Calculated properties

Within PET-MAD-S 1.6 (machine-learned potential), monoclinic Al4In2AsPSb4 (Cm, no. 8) is found to have a cell volume V of 683.4 Å³, a number of atoms in the cell of 24 and a volume per atom of 28.47 Å³.
monoclinic Na2CaP2S6·8H2O (C2/c, no. 15) was studied in r²SCAN+rVV10, where its cell volume V equals 1690 Å³, its number of atoms in the cell equals 140 and its volume per atom equals 12.07 Å³.
Ag3F8 (P-1) was studied in r²SCAN, where its cell volume V equals 154.8 Å³ and its number of formula units Z equals 1.
CrHfAsO6 (P-31c) was studied in r²SCAN+U, where its cell volume V equals 187.6 Å³ and its number of atoms in the cell equals 18.